Simulation summary

* Li2Mg in Cmcm: GGA-PBEsol cell volume V 242.9 Å³, number of atoms in the cell 12
* TaNb3Sb4 in Pmm2: MACE-MPA-0+D3(BJ) (machine-learned potential) cell volume V 166.7 Å³, number of formula units Z 1
* Sr2Ru in Fm-3m: PET-OMat-S (machine-learned potential) cell volume V 387.8 Å³, number of formula units Z 4
* Sm2Co2Cl in R-3m: r²SCAN cell volume V (hexagonal axes) 325.2 Å³, number of formula units Z 3
* CeSn3 in Pm-3m: PBEsol, at 300 K with vibrations, on the crystal relaxed again in that cell volume V (4 atoms) 101.5 Å³
* CsLuS2 in R-3m: r²SCAN+rVV10 cell volume V (hexagonal axes, Z = 3) 329.3 Å³, volume per atom 27.44 Å³
* VO(SeO3)·H2O in P-1: r²SCAN+U+rVV10 cell volume V 192.4 Å³, number of atoms in the cell 18, volume per atom 10.69 Å³
* CeAg3Sb2 in P-3m1: r²SCAN cell volume V (Z = 1) 140.7 Å³, volume per atom 23.46 Å³
* Y2PTe in C2/m: PET-OMAD-S (machine-learned potential) cell volume V (8 atoms) 198.5 Å³
* Cs3PO3F2 in Fmm2: r²SCAN cell volume V (72 atoms) 1556 Å³
* NbRh5 in Cmmm: PET-OMAD-S (machine-learned potential) cell volume V (12 atoms) 168.0 Å³
* HgZn2SSe2 in Imm2: PET-OMat-S (machine-learned potential) cell volume V 295.6 Å³, number of atoms in the cell 12, volume per atom 24.63 Å³
* In3GaBi4 in P-43m: GGA-PBE cell volume V 308.0 Å³, number of formula units Z 1
* InAl3As2P2 in P3m1: rMS-RPBEl cell volume V 187.7 Å³, number of atoms in the cell 8
* TaGe2 in I4/mmm: GGA-PBEsol cell volume V (Z = 2) 95.23 Å³, volume per atom 15.87 Å³
* Y3Ni2Al3O12 in Ia-3d: r²SCAN cell volume V (Z = 8) 1784 Å³, volume per atom 11.15 Å³
* SrO2 in P2/c: r²SCAN+U+rVV10 cell volume V 172.0 Å³, number of formula units Z 4, volume per atom 14.33 Å³
* rock-salt SnTe in Fm-3m: PET-MAD-S 1.6 (machine-learned potential) cell volume V 260.5 Å³, number of atoms in the cell 8
* MgGaAlO4 in Imma: r²SCAN cell volume V (28 atoms) 277.2 Å³
* L21 ScNi2Al: r²SCAN cell volume V (16 atoms) 216.8 Å³
* La4TeS3 in R-3m: DFT-LDA cell volume V (hexagonal axes) 619.2 Å³, number of formula units Z 3, volume per atom 25.80 Å³
* LiCuVO4 in Imma: r²SCANh cell volume V 282.0 Å³, number of atoms in the cell 28
* AgInAu2Sn2 in R3m: GGA-PBEsol cell volume V (hexagonal axes, 18 atoms) 410.2 Å³
* thortveitite-type Sc2Si2O7: PET-OMAD-S (machine-learned potential) cell volume V (Z = 2) 252.5 Å³
* Mg5CuZn4 in P4/mmm: r²SCAN cell volume V 168.8 Å³, number of formula units Z 1
* Na2AgCl3 in Immm: r²SCAN cell volume V 261.3 Å³, number of formula units Z 2, volume per atom 21.78 Å³
* AgUF6 in P4_2/mcm: HSE cell volume V 252.0 Å³, number of atoms in the cell 16, volume per atom 15.75 Å³
* Sr2PtIn2As3 in P-6m2: r²SCAN+rVV10 cell volume V 211.1 Å³, number of formula units Z 1, volume per atom 26.39 Å³
* In2AlP2Sb in Imm2: DFT-LDA cell volume V 310.1 Å³, number of formula units Z 2
* Pb3ZrHf2O9 in P4/mmm: PET-MAD-S 1.6 (machine-learned potential) cell volume V 212.6 Å³, number of formula units Z 1
* γ-MoC in P-6m2: r²SCAN+rVV10 cell volume V 20.67 Å³, number of atoms in the cell 2
* LiO in P-62m: PET-OMAD-S (machine-learned potential) cell volume V (12 atoms) 97.15 Å³, volume per atom 8.096 Å³